Calculations on Pt2YSi (Cmcm) with r²SCAN yield a shear modulus of elasticity of 71.3 GPa, an elastic modulus (E) of 187 GPa, a negative ratio of transverse to axial strain of 0.31, a ρ of 12.2 g/cc, a K of 165 GPa and a universal anisotropy of 0.73.
Calculations on Al2CuIr2NiZr2 (P-4m2) with r²SCAN yield an electric field gradient (EFG) Vzz at zirconium nuclei of -0.46 ×10²¹ V/m², an EFG asymmetry parameter η at the Zr site of 0.79, a magnitude of the Zr quadrupole coupling constant of 1.97 MHz, a highest NQR transition frequency for Zr of 0.540 MHz, an electric field gradient (EFG) Vzz at nickel nuclei of -0.25 ×10²¹ V/m² and an EFG asymmetry parameter η at the Ni site of 0.21.